Computed values

When YNiNpO6 [P-31c] is calculated with r²SCAN+U, the unsigned on-site spin magnetic moment (Ni, w/ SOC) is 1.66 μ_B.

When Sn at the Ga position (SnGa) in AgGaSiSe4 [No. 82] is calculated with HSE06, the (+/0) level relative to the valence band maximum is 1.51 eV, the donor ionization energy (+/0) is 1.14 eV, the acceptor ionization energy (0/-) is 1.56 eV and the (0/-) level's depth below the conduction band minimum is 1.09 eV.

We ran r2SCAN on a (10-14)-oriented surface of Sc2(SO4)3 [No. 167] (terminated by ScO2 over O) and found that its filled surface-state position with respect to the VB maximum is 0.14 eV, its depth of empty surface states below the conduction band minimum is 0.38 eV and its mean in-plane tensile surface stress is 0.2 N/m.

We ran vdW-DF on LiAlO2 [I-42d] and found that its lowest zone-center optical phonon frequency (negative if imaginary) is 287.3 cm-1.

We ran r²SCAN+rVV10 on ZrTaGeOx glass (Zr:Ta:Ge = 60:23:17) (remark: a learned potential made the glass; this method failed its lab check; its conductivities tend to be low) and found that its vibrational thermal conductivity at 100 K in the Allen–Feldman model is 0.423 W/m·K, its vibrational thermal conductivity at 150 K in the Allen–Feldman model is 0.593 W/m·K, its vibrational thermal conductivity at 200 K in the Allen–Feldman model is 0.715 W/m·K, its vibrational thermal conductivity at 250 K in the Allen–Feldman model is 0.803 W/m·K, its vibrational thermal conductivity at 400 K in the Allen–Feldman model is 0.948 W/m·K and its vibrational thermal conductivity at 500 K in the Allen–Feldman model is 0.994 W/m·K.

When PbBi2S4 [No. 166] is calculated with HSE06 with spin-orbit coupling, the computed band-gap energy is 0.89 eV.

We ran PBEsol on Fr2ZnF5 [No. 123] (ε_[110] = +1%, uniaxial) (remark: without LO-TO splitting) and found that its highest phonon wavenumber at q = 0 (without LO–TO splitting) is 452 cm-1.

When V3AlC [No. 63] is calculated with r2SCAN, the rms atomic displacement of vanadium per Cartesian direction at 0 K is 0.039 Å, the rms atomic displacement of aluminum per Cartesian direction at 0 K is 0.047 Å and the rms atomic displacement of carbon per Cartesian direction at 0 K is 0.051 Å.